Simulation summary

sodium tungsten oxide Na₂W₂O₇ (Cmc2₁), gap: G0W0; the Bethe-Salpeter equation (on r²SCAN's bands, from G0W0's gap); computed optical gap (first bright exciton, based on the G₀W₀ band gap) 4.04 eV
BaYZn₃GaO₇ (P6₃mc); the Bethe-Salpeter equation (on r²SCAN's bands, from G0W0's gap); computed optical gap (first bright exciton, based on the G₀W₀ band gap) 4.36 eV
K₃Si₃B₂O₁₀Cl (P1), gap: G0W0; the Bethe-Salpeter equation (on r²SCAN's bands, from G0W0's gap); computed optical gap (first bright exciton, based on the G₀W₀ band gap) 7.68 eV
SrSiN₂ (I4̄2d), gap: G0W0; the Bethe-Salpeter equation (on r²SCAN's bands, from G0W0's gap); computed optical gap (first bright exciton, based on the G₀W₀ band gap) 4.97 eV